Simulation summary

We ran MACE-MPA-0 (machine-learned potential) on C₇Si₆Zr (R3m) and found that its unit cell volume (hexagonal axes, 42 atoms) is 476.6 Å³ and its volume per atom is 11.35 Å³.

We ran r²SCAN on FeNi2Te (Cmcm) and found that its unit cell volume (Z = 8) is 486.4 Å³ and its volume per atom is 15.20 Å³.

We ran GGA-PBEsol on CrNaS₂ (P-3m1) and found that its unit-cell volume is 69.98 Å³, its number of atoms in the cell is 4 and its volume per atom is 17.49 Å³.

When Ba₄SSe₃ (Pmmm) is calculated with rMS-RPBEl, the volume of the conventional unit cell (8 atoms) is 294.6 Å³.

When B₂Ni₅Si (I4/mcm) is calculated with r²SCAN, the unit cell volume (Z = 4) is 297.9 Å³.

We ran r2SCAN+rVV10 on chalcopyrite AgAlSe2 (I-42d) and found that its volume of the unit cell is 388.3 Å³ and its number of atoms in the cell is 16.

When CaN₆Zr₅ (C2/m) is calculated with GGA-PBEsol, the unit cell volume (24 atoms) is 288.9 Å³ and the volume per atom is 12.04 Å³.

We ran PBE+D3(BJ) on Al2SbBi (P4mm) and found that its volume of the conventional unit cell is 106.4 Å³ and its number of atoms in the cell is 4.